DFT results

Calculations on tetragonal Mn<sub>3</sub>Co<sub>4</sub>Ga in P4/mmm with DFT (r2SCAN) yield a magnetic moment of 12.86 μB/formula unit.
With DFT (r2SCAN), we obtain for orthorhombic Tb<sub>2</sub>Tl in Pmmn (remark: 4f moments left out; the magnetic order is undecided) a magnetic moment of 0.9 μB/formula unit.
Calculations on monoclinic OsO<sub>2</sub>F in P2<sub>1</sub>/c with r2SCAN+rVV10 yield a magnetic moment of 0.00 μB/formula unit.
Calculations on Ba2Ca2As2O in I4/mmm with r2SCAN+rVV10 yield a magnetic moment of 0.00 μB/formula unit.
With hybrid DFT (HSE06), we obtain for tetragonal In<sub>2</sub>SiSe in I-42d a magnetic moment of 0.00 μB/formula unit.
Calculations on monoclinic Cs<sub>4</sub>SrV<sub>2</sub>O<sub>8</sub> in C2 with DFT-PBE yield a magnetic moment of 0.00 μB/formula unit.
Calculations on monoclinic Al<sub>4</sub>As<sub>2</sub>Se<sub>3</sub> in Cc with DFT (r2SCAN) yield a magnetic moment of 0.00 μB/formula unit.
With hybrid DFT (HSE06), we obtain for monoclinic Fe<sub>2</sub>Pd<sub>2</sub>Ni<sub>5</sub> in C2/m a magnetic moment of 11.38 μB/formula unit.
Calculations on Fe4ErGe2 in Pnnm with DFT (r2SCAN) (remark: 4f moments left out) yield a magnetic moment of 9.71 μB/formula unit.
Calculations on monoclinic Ag<sub>8</sub>In<sub>8</sub>Te<sub>7</sub>Se<sub>8</sub>Cl in C2 with HSEsol yield a magnetic moment of 0.00 μB/formula unit.
Calculations on monoclinic GeNbSe in C2/m with r2SCAN+rVV10 yield a magnetic moment of 0.00 μB/formula unit.
Calculations on tetragonal Fe<sub>2</sub>C in I4/mcm with DFT-PBEsol (remark: another spin order may be lower) yield a magnetic moment of 3.16 μB/formula unit.